DFT results

Q: What does hybrid DFT (HSE06) give for RhIrSrO₆ (P-31c) (remark: doubtful; other calculations of this phase find no net moment)?
A: The magnetic moment is 2.00 μB/formula unit.

Task: estimate the DFT (PBEsol) result for Rh6CuAg7 (Amm2) (remark: another spin order may be lower).
Answer: magnetic moment 0.62 μB/formula unit

Q: What does DFT (r2SCAN) give for Nb₂Ti₃Hf (C2/m)?
A: The magnetic moment is 0.00 μB/formula unit.

Task: estimate the DFT (PBE) result for SrRuO3 (I4/mcm).
Answer: magnetic moment 1.74 μB/formula unit